r²SCAN run on Sn2Ni2TaSc (Pmn21) finished: nearest neighbours (Ta–Ni) = 2.45 Å, nearest neighbours (Ni–Sn) = 2.54 Å, nearest neighbours (Sc–Ni) = 2.62 Å
r²SCAN run on BiAlTi6 (Amm2) finished: nearest neighbours (Ti–Ti) = 2.67 Å, nearest neighbours (Ti–Al) = 2.83 Å, nearest neighbours (Ti–Bi) = 2.85 Å
r2SCAN+rVV10 run on C7H8CdN4O5S (P21) finished: nearest neighbours (O–H) = 0.98 Å, nearest neighbours (C–H) = 1.08 Å, nearest neighbours (C–N) = 1.30 Å, nearest neighbours (C–C) = 1.39 Å, nearest neighbours (O–S) = 1.46 Å, nearest neighbours (Cd–O) = 2.29 Å
r2SCAN+U run on NiAgF6 (P21/c) finished: nearest neighbours (Ni–F) = 1.83 Å, nearest neighbours (Ag–F) = 2.05 Å
r2SCAN+rVV10 run on C14H12CdO7 (Ima2) finished: nearest neighbours (H–O) = 0.98 Å, nearest neighbours (H–C) = 1.08 Å, nearest neighbours (C–O) = 1.25 Å, nearest neighbours (C–C) = 1.38 Å, nearest neighbours (Cd–O) = 2.25 Å
r2SCAN+rVV10 run on Zr2TeSe3 (Cc) finished: nearest neighbours (Zr–Se) = 2.67 Å, nearest neighbours (Zr–Te) = 2.89 Å
r²SCAN run on Zn2AuCaSi (I4mm) finished: nearest neighbours (Au–Si) = 2.44 Å, nearest neighbours (Zn–Si) = 2.48 Å, nearest neighbours (Ca–Au) = 3.16 Å
r2SCAN+rVV10 run on Cr3PdTe8 (R-3m) finished: nearest neighbours (Cr–Te) = 2.69 Å, nearest neighbours (Pd–Te) = 2.70 Å
r²SCAN run on Nb2V3Ge (R-3m) finished: nearest neighbours (V–V) = 2.46 Å, nearest neighbours (V–Ge) = 2.57 Å, nearest neighbours (Nb–Ge) = 2.89 Å
r²SCAN run on Pd3Cu2Ga (Cmmm) finished: nearest neighbours (Pd–Ga) = 2.55 Å, nearest neighbours (Pd–Cu) = 2.59 Å
r²SCAN run on Ru2SiB2 (I4/mmm) finished: nearest neighbours (B–B) = 2.05 Å, nearest neighbours (Ru–B) = 2.19 Å, nearest neighbours (Ru–Si) = 2.50 Å
r²SCAN run on Zn2Mg2Sc3 (C2/m) finished: nearest neighbours (Zn–Zn) = 2.44 Å, nearest neighbours (Sc–Zn) = 2.78 Å, nearest neighbours (Mg–Zn) = 2.89 Å
r²SCAN run on Bi3Pd4Ca2 (Cmce) finished: nearest neighbours (Pd–Bi) = 2.77 Å, nearest neighbours (Ca–Pd) = 3.02 Å
r²SCAN run on La6MoO12 (R-3) finished: nearest neighbours (Mo–O) = 1.95 Å, nearest neighbours (La–O) = 2.33 Å
r²SCAN run on Pd8InSb2 (Cm) finished: nearest neighbours (Pd–Sb) = 2.59 Å, nearest neighbours (Pd–In) = 2.63 Å
r²SCAN run on yavapaiite-type BaSnP2O8 finished: nearest neighbours (P–O) = 1.51 Å, nearest neighbours (Sn–O) = 2.00 Å, nearest neighbours (Ba–O) = 2.79 Å